Crystal  Symmetry  Theory  Remark  Result
tetragonal Mn2Rh2CoIrSi2  P-4m2  r²SCAN+rVV10  another spin order may be lower  magnetic moment 10.00 μB/formula unit
orthorhombic ThRhCd2  Cmcm  DFT-r2SCAN  -  total spin moment per formula unit 0.00 μB
rhombohedral Nb2Co3Ag2  R3m  DFT-r2SCAN  another spin order may be lower  net magnetic moment 4.70 μB per formula unit
rhombohedral Fe3GaO6  R3  mBJ  -  magnetic moment 5.0 μB/formula unit
hexagonal SrPdNi4  P-6m2  optB86b-vdW  another spin order may be lower  total magnetic moment 2.04 μB/formula unit
monoclinic Y2Si2O7  P21/m  DFT-r2SCAN  -  net moment 0.00 μB/formula unit
Na2Ca2IrO6  C2/m  DFT-r2SCAN  -  magnetic moment 0.00 μB per formula unit
rhombohedral Ti2Pd2Sn  R-3m  r²SCAN+SOC  -  magnetic moment per formula unit 2.09 μB
HfZrO  P-31m  DFT-r2SCAN  -  net moment per formula unit 0.00 μB
orthorhombic CoGeCrO4  Pnma  PBE+U  -  net moment per formula unit 0.00 μB
trigonal WReSe2Te2  P3m1  rev-vdW-DF2  -  net magnetic moment 0.25 μB per formula unit
monoclinic H6Si2O  P21  r²SCAN+D4  -  magnetic moment per formula unit 0.00 μB